crystal & space group & method & result \\
\hline
AgF₅Mg₂ & Cmcm & vdW-DF2 & unit-cell volume (32 atoms) 422.5 Å³ \\
stannite Cu₂GeTe₄Zn & - & PBEsol & unit-cell volume 426.3 Å³; number of formula units Z 2 \\
Zr3NiAgCuAl3 & P-6 & PBEsol & unit-cell volume 150.1 Å³; number of formula units Z 1; volume per atom 16.68 Å³ \\
CsF₆NaNb & P-31c & r2SCAN & unit-cell volume (18 atoms) 371.3 Å³ \\
LaYSc2Au4Al4 & C2/m & HSE06 & unit-cell volume 496.0 Å³; number of atoms in the cell 24; volume per atom 20.67 Å³ \\
F₇K₃Pt & P4/mbm & r2SCAN & unit-cell volume (22 atoms) 353.8 Å³; volume per atom 16.08 Å³ \\
quartz-type BO₄P & P3₁21 & r2SCAN+rVV10 & unit-cell volume 169.7 Å³; number of formula units Z 3 \\
Bi₂Ir & P-1 & r2SCAN+D4 & unit-cell volume (Z = 4) 311.8 Å³; volume per atom 25.98 Å³ \\
1T-NbSe₂ & - & vdW-DF-C09 & unit-cell volume 63.68 Å³; number of formula units Z 1; volume per atom 21.23 Å³ \\
FInSe & C2/m & vdW-DF-cx & unit-cell volume 258.6 Å³; number of atoms in the cell 12; volume per atom 21.55 Å³ \\
Co₃GeMn₂ & P-3m1 & r2SCAN & unit-cell volume (12 atoms) 137.8 Å³ \\
Be₃Pd₂Rh & P-3m1 & r2SCAN & unit-cell volume 65.16 Å³; number of atoms in the cell 6; volume per atom 10.86 Å³ \\
BeHgS2 & P-4m2 & PBEsol & unit-cell volume (4 atoms) 76.25 Å³; volume per atom 19.06 Å³ \\
AlBaGaTe₄ & P-42m & HSE06 & unit-cell volume (Z = 2) 499.8 Å³ \\
CI5NS2 & P-1 & r2SCAN+D3(BJ) & unit-cell volume (18 atoms) 665.1 Å³ \\
O₆Sb₂Sr₃ & R-3 & r2SCAN & unit-cell volume (hexagonal axes) 577.5 Å³; number of atoms in the cell 33; volume per atom 17.50 Å³ \\